{"compound": "rhombohedral Pb2SnFeO6", "space_group": "R3, No. 146", "method": "LDA", "remark": "doubtful: it relaxed to a cell whose proportions differ from the given one's by over 8%", "cell volume V (hexagonal axes) [Å³]": 421.5, "number of atoms in the cell": 30}
{"compound": "rhombohedral Ga4Ca2SrO9", "space_group": "R32, No. 155", "method": "PBEsol", "unit-cell volume (hexagonal axes, Z = 3) [Å³]": 557.0}
{"compound": "cubic BiAg3", "space_group": "Pm-3m, No. 221", "method": "optB88-vdW", "unit-cell volume (Z = 1) [Å³]": 84.80, "volume per atom [Å³]": 21.20}
{"compound": "TaRhPtZn", "space_group": "I-4m2", "method": "BEEF-vdW", "cell volume [Å³]": 122.8, "number of formula units Z": 2}
{"compound": "monoclinic strontium carbonate", "space_group": "C2/m, No. 12", "method": "MS-PBEl", "unit cell volume (Z = 4) [Å³]": 284.7, "volume per atom [Å³]": 14.23}
{"compound": "K2NiF4-type barium orthostannate", "method": "PBEsol", "volume of the conventional unit cell (Z = 2) [Å³]": 227.0, "volume per atom [Å³]": 16.22}
{"compound": "Er2B3C2", "space_group": "Cmmm", "method": "PBEsol", "cell volume [Å³]": 161.9, "number of atoms in the cell": 14}
{"compound": "monoclinic Y6C3BrCl5", "space_group": "Cm, No. 8", "method": "rev-vdW-DF2", "conventional cell volume [Å³]": 658.1, "number of atoms in the cell": 30}
{"compound": "orthorhombic NdPS", "space_group": "Pnma, No. 62", "method": "r2SCAN", "volume of the conventional unit cell [Å³]": 529.9, "number of atoms in the cell": 24}
{"compound": "V2FeNiSn2", "space_group": "I-42d", "method": "r2SCAN", "conventional cell volume (24 atoms) [Å³]": 387.4}
{"compound": "orthorhombic ZnB4Ge", "space_group": "Pmmm, No. 47", "method": "PBEsol", "conventional cell volume [Å³]": 56.73, "number of atoms in the cell": 6, "volume per atom [Å³]": 9.455}
{"compound": "D019 SnFe3", "space_group": "P63/mmc, No. 194", "method": "HISS", "conventional cell volume (Z = 2) [Å³]": 119.2}
{"compound": "rhombohedral Ga4Co8Fe3Sc", "space_group": "R-3m, No. 166", "method": "PBE", "volume of the unit cell (hexagonal axes, Z = 3) [Å³]": 579.8}
{"compound": "orthorhombic CuAc2CsTeS3", "space_group": "Cmcm, No. 63", "method": "r2SCAN", "unit cell volume [Å³]": 1040, "number of atoms in the cell": 32, "volume per atom [Å³]": 32.50}
{"compound": "orthorhombic HfPS", "space_group": "Immm, No. 71", "method": "r2SCAN", "unit cell volume [Å³]": 212.0, "number of atoms in the cell": 12}
{"compound": "omega-phase niobium", "method": "HSE06", "volume of the unit cell [Å³]": 54.56, "number of atoms in the cell": 3, "volume per atom [Å³]": 18.19}
{"compound": "brucite (H2MgO2)", "method": "rVV10", "unit cell volume [Å³]": 40.92, "number of atoms in the cell": 5, "volume per atom [Å³]": 8.185}
{"compound": "monoclinic ThPbO4", "space_group": "P21/c, No. 14", "method": "HSE06+D3", "unit-cell volume [Å³]": 666.7, "number of formula units Z": 8}
{"compound": "hexagonal Mo2WNbS8", "space_group": "P-6m2, No. 187", "method": "r²SCAN+rVV10+SOC", "volume of the unit cell [Å³]": 221.1, "number of atoms in the cell": 12}
{"compound": "trigonal SnWTe4", "space_group": "P3m1, No. 156", "method": "r²SCAN+rVV10", "cell volume V [Å³]": 176.2, "number of formula units Z": 1}
{"compound": "beta-indium monoselenide", "method": "PET-OMat-S+D3(BJ) (machine-learned potential)", "unit cell volume (8 atoms) [Å³]": 236.2}
{"compound": "hexagonal Co3V", "space_group": "P63/mmc, No. 194", "method": "HSEsol", "cell volume V (Z = 6) [Å³]": 283.2}
{"compound": "La2Ir4ZnGe3", "space_group": "P-4m2", "method": "r2SCAN", "conventional cell volume (Z = 1) [Å³]": 186.3}
{"compound": "rhombohedral Ag3LiNa2C6", "space_group": "R32, No. 155", "method": "PBEsol", "cell volume (hexagonal axes) [Å³]": 708.6, "number of atoms in the cell": 36, "volume per atom [Å³]": 19.68}